compound & space group & theory & vibrational free energy (50 K) [meV/atom] & vibrational free energy (100 K) [meV/atom] & vibrational free energy (200 K) [meV/atom] & vibrational free energy (298 K) [meV/atom] & vibrational free energy (600 K) [meV/atom] & vibrational free energy (1000 K) [meV/atom] \\
\hline
TiMnO3 & R3c, no. 161 & r2SCAN+U & 65 & 64 & 57 & 41 & -41 & -207 \\
VMgY2O6 & P2_1/c, no. 14 & r2SCAN+U & 67 & 66 & 59 & 44 & -37 & -200 \\
1T-VCl2 & - & r2SCAN+U+rVV10 & 38 & 35 & 20 & -5 & -124 & -340 \\
beta-TiBr3 & P6_3/mcm, no. 193 & r2SCAN+U+rVV10 & 24 & 18 & -8 & -45 & -202 & -470 \\
C3H5LiO2 & P21/c & r2SCAN+rVV10 & 204 & 203 & 197 & 187 & 136 & 32 \\
RuCa3NaO6 & R-3c, no. 167 & DFT (r2SCAN) & 60 & 59 & 50 & 33 & -55 & -229 \\
Ag2BaO4 & I4_1/a, no. 88 & DFT (r2SCAN) & 56 & 54 & 41 & 20 & -81 & -272 \\
CrSiAsO & Pmc2_1, no. 26 & DFT (r2SCAN) & 56 & 54 & 42 & 21 & -79 & -269 \\
Ag2B2Se3S & C2 & DFT (r2SCAN) & 45 & 41 & 22 & -5 & -130 & -352 \\
MnMgBi2O6 & R3, no. 146 & r2SCAN+U & 61 & 59 & 48 & 29 & -64 & -244 \\
AuSr2As & Fm-3m, no. 225 & r2SCAN+rVV10 & 16 & 7 & -24 & -68 & -246 & -543 \\
Hf6Pd7Al16 & Fm-3m & DFT (r2SCAN) & 40 & 37 & 22 & -3 & -121 & -335 \\
BaAl2Cl8 & P2/c & r2SCAN+rVV10 & 35 & 29 & 5 & -28 & -172 & -422 \\
AlGaSr2Se5 & Cmc2_1, no. 36 & r2SCAN+rVV10 & 27 & 22 & -1 & -34 & -181 & -435 \\
SrCaTe2 & P4/mmm & r2SCAN+rVV10 & 19 & 13 & -15 & -54 & -219 & -497 \\
MgCl2·2H2O & C2/m, no. 12 & r2SCAN+rVV10 & 163 & 161 & 151 & 135 & 55 & -96 \\